Computed values

- TiFe4Au (F-43m): r²SCAN magnetization 1.28 T, spin polarization at EF -44 %
- Nb3MoAl2B2 (P3m1): r²SCAN atomic volume 14.9 A^3/atom
- Sr2LaGaO5 (Fmmm), magnesium-for-lanthanum substitution (Mg(La)), growth conditions most conducive to defect formation: r2SCAN with HSE06 band edges formation energy at the VBM for charge state +1 1.11 eV, formation energy at the VBM for charge state 0 1.66 eV, formation energy at the VBM for charge state -1 2.78 eV
- BaFeGe2 (C2/m): r²SCAN largest spin magnetic moment in an atom-centered sphere 2.90 Bohr magnetons
- CsY(SeO3)Cl2 (P2_1/c): r2SCAN+rVV10 dE_g/dP -76.7 meV/GPa, theoretical ∂Eg/∂(ln V) 1.68 eV, theoretical rate of change of the minimum vertical gap with the natural logarithm of volume 1.85 eV, bulk modulus 21.9 GPa
- PbFCl-type NdSF(001) surface, 6.8 Å thick: PBEsol nearest-neighbor distance averaged over all atoms 2.625 Å, film thickness t from the outermost nuclear positions 4.922 Å, minimum atomic pair distance r_min 2.489 Å
- RbY(SO4)2 (P2/c): HSE06 theoretical Eg (direct) 7.86 eV, theoretical electronic band gap Eg with SOC included 7.86 eV
- MgTa2O6 (P321): r²SCAN rms atomic displacement of magnesium per Cartesian direction at 298 K 0.069 Å, rms atomic displacement of tantalum per Cartesian direction at 298 K 0.054 Å, rms atomic displacement of oxygen per Cartesian direction at 298 K 0.069 Å
- FeRhPd (P4/nmm): r²SCAN density of states N(E) averaged over approximately EF ± 0.2 eV 0.923 states/eV per atom, spin polarization ratio near the Fermi energy -17.24 %, max. atomic spin moment ms 3.207 Bohr magnetons
- Fe3Al8(110) surface (C2/c), top layer Al, then FeAl: r²SCAN specific surface energy 1.81 J/m^2
- SrMnRhGe2 (I-4m2): r²SCAN magnetization M 0.57 Bohr magnetons per atom
- Ga2VO4 (Imma): r2SCAN+U bulk modulus 200 GPa
- BaCu2V2O8 (I-42d): r2SCAN+U stabilisation energy of spiral magnetic order with respect to the lowest-energy collinear order 0.0 meV per magnetic atom, deviation from collinearity of the nearest mutually rotated spins in the spin spiral 0.00 deg, spin-spiral twist rate q 0 ° per nm
- NiVO3 (P-1): GW (G0W0 from r2SCAN) quasiparticle residue at the top of the valence band 0.66, CBM quasiparticle weight Z 0.66
- GaAl4Sb5 (Imm2): r2SCAN+rVV10 G 33 GPa, Young's modulus (Y) 82 GPa
- ZnAl2GeN4 (I-42m): HSE06 theoretical Eg (direct) 4.27 eV
- InGaS3 (P63/mmc): MACE-MPA-0 (machine-learned potential) bulk modulus 79 GPa
- Ag2Al2Te3S (C2), chromium-for-aluminum substitution (Cr(Al)), growth conditions most conducive to defect formation: r2SCAN+rVV10 with HSE06 band edges defect formation energy with EF halfway between the VBM and CBM 1.08 eV
- CsKUS3 (C2/c): HSE06 theoretical Eg (direct) 2.56 eV
- SiC (P6_3mc): r²SCAN frequency of the highest phonon mode 978 cm^-1, highest long-wavelength LO phonon frequency ωLO 978 cm^-1, DOS-weighted average phonon frequency ωav 602 cm^-1, Debye characteristic temperature from the first moment of the phonon spectrum 1156 K, largest phonon band gap 112 cm^-1, ZPE 112.0 meV per atom [experimental value: SiC (3C, F-43m): Debye temperature 1200 K (300 K); SiC (cubic, F-43m): zone-centre LO phonon 972 cm⁻¹]
- Ca8Pt2Au3 (Cmmm): r²SCAN D(EF) 0.54 per eV per atom
- NiSn2 (Fm-3m): r²SCAN number of 3d electrons per nickel atom in filled states 8.9, Ni 3d-band center vs. EF (occupied states) -2.24 eV, number of 5s electrons per tin atom in filled states 1.5, Sn 5s-band center vs. EF (occupied states) -7.77 eV, number of 5p electrons per tin atom in filled states 2.6, Sn 5p-band center vs. EF (occupied states) -3.97 eV
- VW3S4Se4 (Imm2): HSE06+D3(BJ) atomic volume 17.7 A^3/atom
- IO2F (P2_12_12_1), p-type carriers: r2SCAN + SOC peak thermoelectric power factor per relaxation time at 300 K 10 ×10¹⁰ W/(m K² s), peak thermoelectric power factor per relaxation time at 600 K 21 ×10¹⁰ W/(m K² s), peak thermoelectric power factor per relaxation time at 900 K 26 ×10¹⁰ W/(m K² s)